Calculated properties

Within PET-OMAD-S+D3(BJ) (machine-learned potential), a sheet of 6R-PbI2 (space group R-3m) (2 layers) is found to have a cleavage energy of 0.35 J/m².
Within PET-MAD-S 1.6+D3(BJ) (machine-learned potential), a 2D form of monoclinic ordered InSe₀.₇₅S₀.₂₅ (space group No. 12) (1 monolayer) is found to have a cleavage energy of 0.31 J/m².
A 2D form of rhombohedral Pt₃Se₄S₂ (space group No. 146) (2-layer) was studied in PBE+D3(BJ), where its cleavage energy equals 0.69 J/m².
A sheet of rhombohedral graphite (C) (space group R-3m) (1 layer) was studied in LDA, where its cleavage energy equals 0.15 J/m².
A 2D form of alpha-SnO (2-layer) was studied in LDA, where its cleavage energy equals 0.51 J/m².
Within PBE+D3(BJ), a sheet of InGaSe2 (space group R3m) (2 layers) is found to have a cleavage energy of 0.31 J/m².
A 2D form of hexagonal BN (space group No. 187) (3-layer) was studied in r²SCAN+rVV10, where its cleavage energy equals 0.41 J/m².
Within PBE+D3(BJ), a sheet of BiSbI6 (space group P312) (1 layer) is found to have a cleavage energy of 0.20 J/m².
A 2D form of rhombohedral WS₂ (3-layer) was studied in rev-vdW-DF2, where its cleavage energy equals 0.40 J/m².
Within rev-vdW-DF2, a 2D form of ordered Hf₀.₅Zr₀.₅O₂ (space group No. 12) (2-layer) is found to have a cleavage energy of 0.31 J/m².
A 2D form of rhombohedral ordered GaTe₀.₅Se₀.₅ (space group No. 160) (1 monolayer) was studied in PBEsol+D3, where its cleavage energy equals 0.33 J/m².
A sheet of Sb2Se3 (space group Pnma) (1 layer) was studied in PET-OMat-S+D3(BJ) (machine-learned potential), where its cleavage energy equals 0.53 J/m².